| crystal | method | remark | result |
|---|---|---|---|
| Cu2Al3:Au,Zn (1 Au_Cu per 8 Cu sites, 5 Zn_Al per 12 Al sites) | r2SCAN meta-GGA | - | relative volume change upon formation from the pure elements 4.61 %; ΔfH -0.208 eV/atom; decomposition energy (compound minus competing phases) 0.016 eV/atom |
| bulk PtSn2 | r2SCAN meta-GGA | - | relative volume change upon formation from the pure elements -3.36 %; ΔfH -151.2 kJ/mol; decomposition energy (compound minus competing phases) -6.9 kJ/mol |
| Pd-doped AuGa (Pd on 3/12 Au sites) | r2SCAN meta-GGA | - | relative volume change upon formation from the pure elements -5.18 %; ΔfH -0.339 eV/atom; decomposition energy (compound minus competing phases) -0.0092 eV/atom |
| Sb-doped Ag9In4 (Sb on 3/16 In sites) | r2SCAN meta-GGA | - | relative volume change upon formation from the pure elements -5.75 %; ΔfH -0.0204 eV/atom; decomposition energy (compound minus competing phases) 0.044 eV/atom |
| Pd7Ga3 with Fe on 7 of 14 Pd sites and Bi on 1 of 6 Ga sites | r2SCAN meta-GGA | it fails the test of stability | relative volume change upon formation from the pure elements -10.1 %; ΔfH -0.225 eV/atom; decomposition energy (compound minus competing phases) 0.17 eV/atom |
| Cu5Sn4:Pd,Pb (2 Pd_Cu per 15 Cu sites, 6 Pb_Sn per 12 Sn sites) | r2SCAN meta-GGA | it fails the test of stability | relative volume change upon formation from the pure elements -5.38 %; ΔfH -0.0252 eV/atom; decomposition energy (compound minus competing phases) 0.0757 eV/atom |
| Cu3Sn:Fe,Sb (6 Fe_Cu per 30 Cu sites, 2 Sb_Sn per 10 Sn sites) | r2SCAN meta-GGA | - | relative volume change upon formation from the pure elements -10.2 %; ΔfH 0.0342 eV/atom; decomposition energy (compound minus competing phases) 0.055 eV/atom |
| Ag9In4 with Au on 7 of 36 Ag sites and Bi on 3 of 16 In sites | r2SCAN meta-GGA | it fails the test of stability | relative volume change upon formation from the pure elements -6.13 %; ΔfH -0.0602 eV/atom; decomposition energy (compound minus competing phases) 0.057 eV/atom |
| NiIn with Fe on 4 of 12 Ni sites and Bi on 6 of 12 In sites | r2SCAN meta-GGA | it fails the test of stability | relative volume change upon formation from the pure elements -11.8 %; ΔfH 0.0601 eV/atom; decomposition energy (compound minus competing phases) 0.19 eV/atom |
| PdSn with Bi on 6 of 12 Sn sites | r2SCAN meta-GGA | - | relative volume change upon formation from the pure elements -11.4 %; ΔfH -0.409 eV/atom; decomposition energy (compound minus competing phases) 0.031 eV/atom |
| Pd-doped CoSb3 (Pd on 2/8 Co sites) | r2SCAN meta-GGA | - | relative volume change upon formation from the pure elements -9.51 %; ΔfH -0.163 eV/atom; decomposition energy (compound minus competing phases) 0.016 eV/atom |
| Ni3Ga4:Ag,Zn (11 Ag_Ni per 24 Ni sites, 16 Zn_Ga per 32 Ga sites) | r2SCAN meta-GGA | it fails the test of stability | relative volume change upon formation from the pure elements -4.91 %; ΔfH -0.169 eV/atom; decomposition energy (compound minus competing phases) 0.083 eV/atom |
| bulk Au4Al | r2SCAN meta-GGA | - | relative volume change upon formation from the pure elements -1.32 %; ΔfH -102.45 kJ/mol; decomposition energy (compound minus competing phases) -6.25 kJ/mol; modulus of elasticity 61.200 GPa; bulk modulus (K) 141.6 GPa; modulus of rigidity (G) 21.4 GPa |
| PtSn4:Zn,Al (1 Zn_Pt per 4 Pt sites, 3 Al_Sn per 16 Sn sites) | r2SCAN meta-GGA | it fails the test of stability | relative volume change upon formation from the pure elements -1.75 %; ΔfH -0.234 eV/atom; decomposition energy (compound minus competing phases) 0.11 eV/atom |
| Fe-doped Ag3Sn (Fe on 2/18 Ag sites) | r2SCAN meta-GGA | it fails the test of stability | relative volume change upon formation from the pure elements -4.99 %; ΔfH 0.0515 eV/atom; decomposition energy (compound minus competing phases) 0.063 eV/atom |
| Cu11Sb3:Au,Al (11 Au_Cu per 22 Cu sites, 3 Al_Sb per 6 Sb sites) | r2SCAN meta-GGA | it fails the test of stability | relative volume change upon formation from the pure elements -4.82 %; ΔfH -0.0735 eV/atom; decomposition energy (compound minus competing phases) 0.059 eV/atom |
| bulk Au8Al3 | r2SCAN meta-GGA | - | relative volume change upon formation from the pure elements -1.98 %; ΔfH -288 kJ/mol; decomposition energy (compound minus competing phases) -2.1 kJ/mol; modulus of elasticity 98.1 GPa; bulk modulus (K) 143 GPa; modulus of rigidity (G) 35 GPa |
| Co-doped FeSn (Co on 3/12 Fe sites) | r2SCAN meta-GGA | it fails the test of stability | relative volume change upon formation from the pure elements -7.01 %; ΔfH 0.00844 eV/atom; decomposition energy (compound minus competing phases) 0.066 eV/atom |
| bulk Cu2Al3 | r2SCAN meta-GGA | - | relative volume change upon formation from the pure elements 2.93 %; ΔfH -93.10 kJ/mol; decomposition energy (compound minus competing phases) -0.90 kJ/mol |
| bulk Pt3Zn | r2SCAN meta-GGA | - | relative volume change upon formation from the pure elements -2.00 %; ΔfH -140.8 kJ/mol; decomposition energy (compound minus competing phases) -18.4 kJ/mol |
| Ni13Ga9 with Ag on 1 of 13 Ni sites | r2SCAN meta-GGA | - | relative volume change upon formation from the pure elements -14.2 %; ΔfH -0.325 eV/atom; decomposition energy (compound minus competing phases) 0.038 eV/atom |
| bulk Pt2Ga3 | r2SCAN meta-GGA | - | relative volume change upon formation from the pure elements -7.18 %; ΔfH -310.0 kJ/mol; decomposition energy (compound minus competing phases) 2.75 kJ/mol; modulus of elasticity 128 GPa; bulk modulus (K) 152 GPa; modulus of rigidity (G) 47 GPa |
| Cu5Sn4:Ag,Al (2 Ag_Cu per 15 Cu sites, 2 Al_Sn per 12 Sn sites) | r2SCAN meta-GGA | - | relative volume change upon formation from the pure elements -4.07 %; ΔfH -0.0317 eV/atom; decomposition energy (compound minus competing phases) 0.057 eV/atom |
| Fe-doped Ni3In7 (Fe on 3/6 Ni sites) | r2SCAN meta-GGA | it fails the test of stability | relative volume change upon formation from the pure elements -7.05 %; ΔfH -0.0162 eV/atom; decomposition energy (compound minus competing phases) 0.0751 eV/atom |
| NiGa with Co on 1 of 10 Ni sites | r2SCAN meta-GGA | - | relative volume change upon formation from the pure elements -19.7 %; ΔfH -0.343 eV/atom; decomposition energy (compound minus competing phases) 0.044 eV/atom |
| AuSn4 | r2SCAN meta-GGA | - | relative volume change upon formation from the pure elements -0.19 %; ΔfH -34.60 kJ/mol; decomposition energy (compound minus competing phases) 15.00 kJ/mol |
| Pt-doped AuSn (Pt on 4/10 Au sites) | r2SCAN meta-GGA | - | relative volume change upon formation from the pure elements -1.61 %; ΔfH -0.3736 eV/atom; decomposition energy (compound minus competing phases) 0.0098 eV/atom |
| Au-doped CuSn (Au on 3/10 Cu sites) | r2SCAN meta-GGA | - | relative volume change upon formation from the pure elements -2.65 %; ΔfH -0.1008 eV/atom; decomposition energy (compound minus competing phases) -0.0030 eV/atom |
| bulk Pt3Sn | r2SCAN meta-GGA | - | relative volume change upon formation from the pure elements -11.2 %; ΔfH -164.0 kJ/mol; decomposition energy (compound minus competing phases) -34.8 kJ/mol |
| bulk Pt2In3 | r2SCAN meta-GGA | - | relative volume change upon formation from the pure elements -8.05 %; ΔfH -289.5 kJ/mol; decomposition energy (compound minus competing phases) 0.70 kJ/mol |
| co-substituted Cu$_{3}$Al (Fe on 4/18 Cu sites, Bi on 3/6 Al sites) | r2SCAN meta-GGA | it fails the test of stability | relative volume change upon formation from the pure elements -8.06 %; ΔfH 0.110 eV/atom; decomposition energy (compound minus competing phases) 0.21 eV/atom |
| Ni3Sn:Zn,Bi (9 Zn_Ni per 18 Ni sites, 3 Bi_Sn per 6 Sn sites) | r2SCAN meta-GGA | it fails the test of stability | relative volume change upon formation from the pure elements -9.30 %; ΔfH -0.0241 eV/atom; decomposition energy (compound minus competing phases) 0.1870 eV/atom |